DFT results

With rev-vdW-DF2, we obtain for orthorhombic Ti₂TaMoS₈ [#25] (remark: doubtful) an Im(ñ) at 589 nm of 0.906.
With DFT-PBEsol, we obtain for tetragonal WPtCu [#107] (remark: doubtful: two programs disagree under PBEsol) an Im(ñ) at 589 nm of 2.787.